Calculated properties

a model fitted to full electron-phonon transport (PBEsol, on bands fitted to HSE06's, with spin-orbit coupling) predicts that TiOS [P213] (carriers: holes) has a peak directionally averaged thermoelectric power factor for holes, predicted by a model fit to full matrix elements of 13 μW/(cm K²).